Task: estimate the PET-OMAD-S (machine-learned potential) result for SnPbGe7Si (Cm).
Answer: unit-cell volume 503.2 Å³ and number of atoms in the cell 20

Task: estimate the rigid-ion Morse (force field) result for alpha-quartz GeO₂.
Answer: unit-cell volume (Z = 3) 149.6 Å³ and volume per atom 16.62 Å³